Simulation summary

## Ir7Pb6Y4 in No. 229
vdW-DF3-opt1 results
cell volume V: 690.1 Å³
number of atoms in the cell: 34

## AlGa2In3Sb6 in No. 6
LDA results
unit cell volume: 370.1 Å³
number of atoms in the cell: 12
volume per atom: 30.85 Å³

## FNb3O7 in No. 65
r²SCAN results
cell volume V: 312.8 Å³
number of atoms in the cell: 22

## Sr4HfTiZr2O12 in P4/m
r²SCAN results
unit cell volume: 267.1 Å³
number of formula units Z: 1

## Cd3GeTe4 in No. 221
rSCAN results
conventional cell volume: 222.9 Å³
number of atoms in the cell: 8

## CaCdF4 in No. 123
vdW-DF-cx results
unit cell volume: 79.49 Å³
number of formula units Z: 1

## ISbTe in No. 12
r2SCAN+rVV10 results
volume of the unit cell (Z = 4): 428.3 Å³

## Ca2AlSbO6 in P21/c
r2SCAN+rVV10 results
unit cell volume: 218.8 Å³
number of formula units Z: 2

## O6SrTa2 in No. 12
r²SCAN results
conventional cell volume (Z = 2): 264.5 Å³
volume per atom: 14.70 Å³

## S3SeWZr in No. 156
GFN1-xTB (tight binding) results
remark: doubtful: it relaxed to a cell whose proportions differ from the given one's by over 8%
conventional cell volume: 116.5 Å³
number of formula units Z: 1

## YbAu2 in I4/mmm
r²SCAN results
cell volume V: 124.9 Å³
number of formula units Z: 2

## CuIn5 in No. 123
HSE06 results
volume of the unit cell (6 atoms): 141.9 Å³